Computed values

formula & space group & method & mobility of holes at 600 K by AMSET [cm²/(V s)] & peak power factor with holes at 600 K by AMSET [μW/(cm K²)] & Seebeck coefficient with 10¹⁹ holes per cm³ at 600 K by AMSET [μV/K] & peak figure of merit with holes at 600 K for an assumed lattice & mobility of holes at 600 K by AMSET along the second-best axis [cm²/(V s)] & rate at which polar phonons scatter holes in the pure crystal at 600 K [per ps] \\
\hline
monoclinic GeSi$_2$Te$_6$ & No. 15 & AMSET without the carriers' screening of phonons (r²SCAN's bands fitted to HSE06's, with spin-orbit coupling) & 48 & 6.4 & 284 & 0.31 & 39 & 64.9 \\